CaOF (No. 12), chlorine-on-oxygen substitution (ClO), 1 in 8 | rMS-RPBEl (remark: doubtful: it includes the strain energy of another functional's geometry) | substitution energy: 1.6 eV
Ba2Rh3Ir2B4 (Fmmm) | r²SCAN | nearest neighbours (Ir–B): 2.15 Å | nearest neighbours (Rh–B): 2.19 Å | nearest neighbours (Ba–B): 3.13 Å
Li7Mg5Ni4Ag2 (Cm) | vdW-DF-C09 | density of states within about 0.4 eV of the Fermi level: 0.419 states/eV per atom
Mg₃SnSe₄ (No. 121), (100) facet, 12.3 Å film | r²SCAN | mean distance to the nearest neighbour: 2.529 Å | distance between the film's outermost nuclei: 11.48 Å | shortest distance between two atoms: 2.403 Å
Na₂TlNbO₄ (No. 121), -3% biaxial strain in the (001) plane, other dimensions held | GAM | lowest optical phonon at the zone centre (negative if imaginary): 61.80 cm⁻¹ | mean electronic relative permittivity: 3.655 | long-wavelength refractive index (mean over directions): 1.912 | birefringence (extraordinary less ordinary index): -0.091
perovskite cesium calcium hydride | r2SCAN+rVV10 | net moment: 0.0 μB/atom
KNbSe₂ (No. 194) | r²SCAN | hole mass (in the ab plane): 0.79 m_e | hole mass (along c): 0.45 m_e
MgPtIrO₆ (No. 163) | r²SCAN | mean Bader basin volume (Mg): 5.0 Å³ | mean Bader basin volume (Pt): 12.2 Å³ | mean Bader basin volume (Ir): 10.7 Å³ | mean Bader basin volume (O): 12.0 Å³
BiZnO3 (R3) | r²SCAN (remark: without LO-TO splitting) | top optical phonon: 579 cm-1
HfSiO₄ (hafnium silicate) (No. 141), titanium-hydrogen pair (Ti_Hf–Hᵢ) | PBE0 | binding energy (positive if they attract) (Ti_Hf(0) + H_i(+1) → Ti_Hf–H_i(+1)): 0.25 eV | binding energy (positive if they attract) (Ti_Hf(-1) + H_i(+1) → Ti_Hf–H_i(0)): 0.71 eV | binding energy (positive if they attract) (Ti_Hf(-1) + H_i(-1) → Ti_Hf–H_i(-2)): -0.29 eV | binding energy (positive if they attract) (Ti_Hf(-2) + H_i(-1) → Ti_Hf–H_i(-3)): -0.46 eV
LaPd₆Sn₄ (No. 187) | r²SCAN | bulk modulus: 124 GPa
amorphous Ge22Se55Te23 | r2SCAN+rVV10 (remark: a learned potential made the glass) | harmonic heat capacity (100 K): 0.200 J/(g K) | harmonic heat capacity (150 K): 0.235 J/(g K) | harmonic heat capacity (200 K): 0.252 J/(g K) | harmonic heat capacity (250 K): 0.262 J/(g K) | harmonic heat capacity (300 K): 0.267 J/(g K) | harmonic heat capacity (400 K): 0.273 J/(g K)
V₅RhSi₂ (No. 115) | r²SCAN | phonon-limited resistivity at 300 K: 42 μΩ cm
Zr6AuTe2 (P-62m) | r²SCAN | absorption of a small sphere in water (400 to 700 nm): 15 μm²/μm³ | absorption of a small sphere in water (700 to 1350 nm): 4.5 μm²/μm³
RuGa₃ (No. 136), conduction-band electrons | HSE06 + SOC | Seebeck coefficient at 300 K (doping 1e+18 per cm³): -499 μV/K | Seebeck coefficient at 300 K (doping 1e+19 per cm³): -303 μV/K | Seebeck coefficient at 300 K (doping 1e+20 per cm³): -131 μV/K | Seebeck coefficient at 300 K (doping 1e+21 per cm³): -66 μV/K
6H-Ba₃LuIr₂O₉ | r²SCAN | resistivity times mean free path along worst axis: 133 ×10⁻¹⁶ Ω m² | spin polarisation of current: -61 %